Ga₂Zn₁₅Sr₂ in R3̄m, no. 166 by r²SCAN -> rigidity modulus 53.0 GPa, Young's modulus (Y) 128 GPa, transverse contraction ratio 0.21, volumetric mass density 6.80 g/cm3, bulk modulus under hydrostatic loading 73.2 GPa, universal anisotropy factor AU 0.05